DFT results

Compound & Symmetry & Case & Functional & Result \\
\hline
tetragonal Ag$_{4}$BaTe$_{3}$ & P4/mmm & - & r²SCAN+rVV10, harmonic & top of the phonon spectrum by r2SCAN 145 cm⁻¹; vibrational entropy at 298 K by r2SCAN 430.4 J/(mol K); most imaginary phonon (negative, or 0 if there is none) by r2SCAN 0 cm⁻¹; root-mean-square displacement of Te along one axis at 0 K by r2SCAN 0.0455 Å; mean frequency of Te's vibrations by r2SCAN 95 cm⁻¹; mean force constant of Te by r2SCAN 80 N/m \\
Rh6Zn5Sn & Cmmm & - & r2SCAN & energy above hull 0.0 meV/atom; cohesive energy 4.11 eV/atom; states at Fermi level 0.34 per eV per atom; unenhanced Sommerfeld coefficient 9.6 mJ/(mol K²); density 10.64 g/cm³; formation energy with spin-orbit coupling -0.498 eV/atom \\
cubic Cu$_6$NbSe$_8$Ta & F-43m & - & r2SCAN & vibrational entropy (50 K) 75 J/(mol K); vibrational entropy (100 K) 214 J/(mol K); vibrational entropy (200 K) 432 J/(mol K); vibrational entropy (298 K) 579 J/(mol K); vibrational entropy (600 K) 850 J/(mol K); vibrational entropy (1000 K) 1053 J/(mol K) \\
CaIn2P2 & P63/mmc & - & r2SCAN & vibrational entropy (50 K) 18.5 J/(mol K); vibrational entropy (100 K) 56.0 J/(mol K); vibrational entropy (200 K) 119.5 J/(mol K); vibrational entropy (298 K) 164.0 J/(mol K); vibrational entropy (600 K) 248.0 J/(mol K); vibrational entropy (1000 K) 311.0 J/(mol K) \\
orthorhombic AlAu$_{3}$Sr$_{4}$ & Pmm2 & - & r2SCAN & energy above hull 39 meV/atom; cohesive energy 3.28 eV/atom; states at Fermi level 0.72 per eV per atom; unenhanced Sommerfeld coefficient 13.60 mJ/(mol K²); density 6.60 g/cm³; formation energy with spin-orbit coupling -0.657 eV/atom \\
B2 ZrRu & Pm-3m & - & r2SCAN & energy above hull 0.0 meV/atom; cohesive energy 6.71 eV/atom; states at Fermi level 0.23 per eV per atom; unenhanced Sommerfeld coefficient 1.10 mJ/(mol K²); density 9.22 g/cm³ \\
tetragonal Rh$_{2}$TaHf$_{3}$ (110) & P4/mmm & 4.6 Å film & PBEsol+DMFT & electronic heat capacity coefficient γ 14.922 mJ/(mol K²) \\
orthorhombic ordered Mg$_{0.75}$Hg$_{0.25}$Se & Pmn2$_{1}$ & - & r²SCAN+rVV10 & isochoric heat capacity (50 K) 17.4 J/(mol K); isochoric heat capacity (100 K) 31.0 J/(mol K); isochoric heat capacity (200 K) 42.8 J/(mol K); isochoric heat capacity (298 K) 46.4 J/(mol K); isochoric heat capacity (600 K) 49.0 J/(mol K); isochoric heat capacity (1000 K) 49.6 J/(mol K) \\
Ca5Ga2Bi & I4/mcm & - & r2SCAN & energy above hull 0.0 meV/atom; cohesive energy 2.94 eV/atom; states at Fermi level 0.44 per eV per atom; unenhanced Sommerfeld coefficient 8.32 mJ/(mol K²); density 3.79 g/cm³; formation energy with spin-orbit coupling -0.634 eV/atom \\
rhombohedral Zr$_{3}$Rb$_{2}$OF$_{12}$ & R-3m & - & r2SCAN & vibrational entropy (50 K) 41 J/(mol K); vibrational entropy (100 K) 128 J/(mol K); vibrational entropy (200 K) 302 J/(mol K); vibrational entropy (298 K) 443 J/(mol K); vibrational entropy (600 K) 727 J/(mol K); vibrational entropy (1000 K) 950 J/(mol K) \\
hexagonal Co$_{5}$W & P-62m & - & PBEsol+DMFT & electronic heat capacity coefficient γ 37.476 mJ/(mol K²) \\
tetragonal Al$_{4}$FeY$_{2}$Ge$_{2}$ & I4/mmm & - & r2SCAN & energy above hull 0.0 meV/atom; cohesive energy 4.48 eV/atom; states at Fermi level 0.36 per eV per atom; unenhanced Sommerfeld coefficient 7.74 mJ/(mol K²); density 4.84 g/cm³ \\